r2SCAN+rVV10 shifted to the HSE06 gap gives Cu3Zn(OH)6Cl2 [P-3m1] an ordinary index no at 589 nm (E ⊥ c) of 1.80 and a refractive index nc at 589 nm of 1.77.
r2SCAN+U shifted to the HSE06 gap predicts that Ge3MoF9 [Cc] has a refractive index (589 nm, nearly ⊥ bc plane) of 1.67, a refractive index for 589 nm light polarised parallel to the b-axis of 1.68 and a refractive index (589 nm, 9° from c) of 1.71.
r2SCAN shifted to the HSE06 gap predicts that Cu5O2(PO4)2 [P-1] has a n(589 nm) at 34° from the a axis of 1.89, a refractive index (589 nm, 38° from c) of 2.00 and a refractive index for 589 nm light polarised at an angle of 46° to the b-axis of 2.13.
r2SCAN shifted to the HSE06 gap predicts that CsCN5 [P2_1/c] has a refractive index (589 nm, 18° from c) of 1.72, a refractive index for 589 nm light polarised parallel to the b-axis of 1.92 and a n(589 nm) at 22° from the a axis of 1.93.
r2SCAN+U shifted to the HSE06 gap gives MnPO4 (manganese(III) phosphate) [C2/c] a n(589 nm) at 39° from the a axis of 1.82, a refractive index (589 nm, 45° from c) of 2.07 and a refractive index for 589 nm light polarised parallel to the b-axis of 2.07. In the lab, MnPO4 (purpurite, Pnma) shows a refractive index of 1.92 (single crystal, at 589 nm, greatest principal value).
r2SCAN shifted to the HSE06 gap predicts that Ag2Si2O5 [Pbcn] has a refractive index for 589 nm light polarised parallel to the a-axis of 1.77, a refractive index for 589 nm light polarised parallel to the b-axis of 1.82 and a refractive index nc at 589 nm of 1.75.
r2SCAN+rVV10 shifted to the HSE06 gap gives C15H16N2 [P-1] a refractive index (589 nm, 38° from c) of 1.64, a refractive index for 589 nm light polarised at an angle of 17° to the b-axis of 1.83 and a n(589 nm) at 39° from the a axis of 2.18.
r2SCAN+rVV10 shifted to the HSE06 gap gives Tl2AgCuS2 [Ibam] a refractive index for 589 nm light polarised parallel to the a-axis of 3.65, a refractive index for 589 nm light polarised parallel to the b-axis of 3.82 and a refractive index nc at 589 nm of 4.01.